crystal  space group  method  result
GaAlN2  No. 164  SCAN+rVV10  conventional cell volume 83.16 Å³; number of atoms in the cell 8
Fe3CoTe4  P-4m2  rev-vdW-DF2  conventional cell volume (Z = 1) 170.2 Å³